First-principles data

Q: What does PET-OMat-S (machine-learned potential) give for TaCoSi in F-43m?
A: The unit cell volume is 178.3 Å³ and the number of formula units Z is 4.

Task: estimate the PET-OMat-S (machine-learned potential) result for AlCo3WHf2Ge2 in Pm, monoclinic.
Answer: volume of the conventional unit cell 132.1 Å³, number of formula units Z 1 and volume per atom 14.68 Å³

Task: estimate the PET-MAD-S 1.6 (machine-learned potential) result for Mg3Y3Hg3TlIn2 in Imm2.
Answer: unit cell volume (Z = 2) 567.3 Å³ and volume per atom 23.64 Å³

Task: estimate the r2SCAN result for AgCaSr in P2_1/c, monoclinic.
Answer: conventional cell volume 424.4 Å³, number of formula units Z 4 and volume per atom 35.37 Å³